First-principles data

At the r2SCAN meta-GGA level, BaAg2Zn4 intermetallic (I4/mmm, #139) shows an unscreened free-carrier plasma energy ħω_p of 4.68 eV, a minimum Drude plasma frequency over polarization directions of 4.56 eV, a lowest plasmon frequency of 10.58 eV, a −ε_1/ε_2 at 633 nm of 0.16, a solar absorptance of an opaque sample of 35 % and a luminous transmittance T_lum for a 10 nm thin film of 17 %. At the r2SCAN meta-GGA level, AuCu3-type Al3Pu shows an unscreened free-carrier plasma energy ħω_p of 2.06 eV, a lowest plasmon frequency of 15.53 eV, a solar absorptance of an opaque sample of 43 %, a luminous transmittance T_lum for a 10 nm thin film of 19 % and an average interband ε₂ between 800 and 2500 nm of 39. At the r2SCAN meta-GGA level, La2Cu2Zn (Cmmm) shows an unscreened free-carrier plasma energy ħω_p of 3.99 eV, a minimum Drude plasma frequency over polarization directions of 3.53 eV, a lowest plasmon frequency of 11.64 eV, a −ε_1/ε_2 at 633 nm of 0.72, a solar absorptance of an opaque sample of 35 % and a luminous transmittance T_lum for a 10 nm thin film of 32 %. According to r2SCAN meta-GGA, Ta2NbRh3 intermetallic (Pmma, #51) has an unscreened free-carrier plasma energy ħω_p of 5.20 eV, a minimum Drude plasma frequency over polarization directions of 4.16 eV, a lowest plasmon frequency of 10.21 eV, a −ε_1/ε_2 at 633 nm of 0.10, a solar absorptance of an opaque sample of 35 % and a luminous transmittance T_lum for a 10 nm thin film of 18 %. At the r2SCAN meta-GGA level, yttrium copper silicide (YCu2Si2) (P4/nmm, #129) shows an unscreened free-carrier plasma energy ħω_p of 4.76 eV, a minimum Drude plasma frequency over polarization directions of 4.27 eV, a lowest plasmon frequency of 16.41 eV, a solar absorptance of an opaque sample of 42 %, a luminous transmittance T_lum for a 10 nm thin film of 23 % and a hyperbolic window width of 0.00 eV. According to r2SCAN meta-GGA, HfSSi (P4/nmm, #129) has an unscreened free-carrier plasma energy ħω_p of 2.82 eV, a minimum Drude plasma frequency over polarization directions of 1.24 eV, a lowest plasmon frequency of 20.94 eV, a solar absorptance of an opaque sample of 54 %, a luminous transmittance T_lum for a 10 nm thin film of 34 % and a hyperbolic window width of 0.35 eV. According to r2SCAN meta-GGA, PdAu2Bi2 intermetallic (C2/m, #12) has an unscreened free-carrier plasma energy ħω_p of 4.78 eV, a minimum Drude plasma frequency over polarization directions of 4.26 eV, a lowest plasmon frequency of 10.49 eV, a −ε_1/ε_2 at 633 nm of 0.54, a solar absorptance of an opaque sample of 30 % and a luminous transmittance T_lum for a 10 nm thin film of 19 %. According to r2SCAN meta-GGA, palladium silver phosphide (Pd5AgP2) (Immm, #71) has an unscreened free-carrier plasma energy ħω_p of 4.06 eV, a minimum Drude plasma frequency over polarization directions of 3.88 eV, a lowest plasmon frequency of 16.42 eV, a −ε_1/ε_2 at 633 nm of 0.36, a solar absorptance of an opaque sample of 40 % and a luminous transmittance T_lum for a 10 nm thin film of 33 %.